First-principles data

According to PBEsol+DMFT, FeCo4Ga5 [P4/mmm] has an electronic heat capacity coefficient γ of 16.35 mJ/(mol K²).
At the PBEsol+DMFT level, the (100) surface of HfZrCoSi2 [I-4m2] (3.8 Å film) shows an electronic heat capacity coefficient γ of 16.750 mJ/(mol K²).
According to PBEsol+DMFT, Ti2CoN2 [I4/mmm] (on the lattice of Hf2CoN2) has an electronic heat capacity coefficient γ of 33.480 mJ/(mol K²).
At the PBEsol+DMFT level, BaFePtP2 [F222] (-4.5% uniaxial strain along [110], other dimensions held) shows an electronic heat capacity coefficient γ of 20.250 mJ/(mol K²).
At the PBEsol+DMFT level, PrTiGe [P4/nmm] shows an electronic heat capacity coefficient γ of 12.582 mJ/(mol K²).
At the PBEsol+DMFT level, Ti3Co4Zn [R-3m] shows an electronic heat capacity coefficient γ of 34.856 mJ/(mol K²).
At the PBEsol+DMFT level, GdCo2B2C [I4/mmm] shows an electronic heat capacity coefficient γ of 13.950 mJ/(mol K²).
According to PBEsol+DMFT, NiVO4 [P2/c] (-2.25% uniaxial strain along [010], other dimensions held) has an electronic heat capacity coefficient γ of 32.298 mJ/(mol K²).
At the PBEsol+DMFT level, Ti2CoAl [F-43m] shows an electronic heat capacity coefficient γ of 47.92 mJ/(mol K²).
At the PBEsol+DMFT level, PtPdHgIn [Pmmm] (at 12 GPa) shows an electronic heat capacity coefficient γ of 3.652 mJ/(mol K²).
According to PBEsol+DMFT, Os2CoGe [F-43m] has an electronic heat capacity coefficient γ of 53.76 mJ/(mol K²).
According to PBEsol+DMFT, NbCo5 [Cmmm] (on the lattice of NbIr5) has an electronic heat capacity coefficient γ of 190.02 mJ/(mol K²).